compound  symmetry  method  result  experimental value
(NH$_{4}$)$_{2}$Cd$_{3}$(SO$_{4}$)$_{3}$(OH)$_{2}$·2H$_{2}$O  Cmc2$_{1}$, no. 36  r²SCAN+rVV10  m$_{h}$* (∥ c) 7.8 m0; effective mass of holes in the a direction 13 m0; b-axis hole effective mass 16 m0  -
Tl$_{2}$MnGeBr$_{6}$  R$\bar{3}$, no. 148  r²SCAN+U+rVV10  in-plane (ab) hole effective mass 1.3 m0; m$_{h}$* (∥ c) 1.4 m0  -
PbBiInCl$_{6}$  P$\bar{3}$1c, no. 163  r²SCAN+rVV10  in-plane (ab) hole effective mass 0.89 m0; m$_{h}$* (∥ c) 0.69 m0  -
MgIrTlH6  P312  r2SCAN meta-GGA  in-plane (ab) hole effective mass 1.6 m0; m$_{h}$* (∥ c) 0.28 m0  -
La$_{2}$TeO$_{5}$  P2$_{1}$/c, no. 14  r2SCAN meta-GGA  effective hole mass 10° away from the [101] direction 1.0 m0; b-axis hole effective mass 5.2 m0; effective hole mass 12° away from the [10$\bar{1}$] direction 15 m0  -
ZnInMoF6  P312  r²SCAN+U  in-plane (ab) hole effective mass 2.4 m0; m$_{h}$* (∥ c) 2.3 m0  -
K$_{4}$SrP$_{2}$S$_{8}$  Ibam, no. 72  r²SCAN+rVV10  m$_{h}$* (∥ c) 2.0 m0; b-axis hole effective mass 3.7 m0; effective mass of holes in the a direction 5.4 m0  -
AcCrO4Br  C2/m  r2SCAN meta-GGA  m$_{h}$* (∥ c) 0.46 m0  -
zinc(II) sulfide (ZnS)  P3m1, no. 156  r2SCAN meta-GGA  in-plane (ab) hole effective mass 1.0 m0; m$_{h}$* (∥ c) 1.9 m0  ZnS (phase not stated): hole mass = 1.4 m_e (along c); ZnS (α, P63mc): hole mass = 0.5 m_e (in the basal plane)
α-quartz SiO2  P3221  r2SCAN meta-GGA  in-plane (ab) hole effective mass 9.6 m0; m$_{h}$* (∥ c) 2.4 m0  -
Na2FeIO6  P21/c  r2SCAN meta-GGA  b-axis hole effective mass 0.83 m0; effective mass of holes in the a direction 1.2 m0  -
CuTeF$_{6}$  P$\bar{1}$, no. 2  r2SCAN meta-GGA  m$_{h}$* (8° from b*) 0.62 m0; effective hole mass 6° away from the [10$\bar{1}$] direction 2.1 m0; effective hole mass 8° away from the [101] direction 3.4 m0  -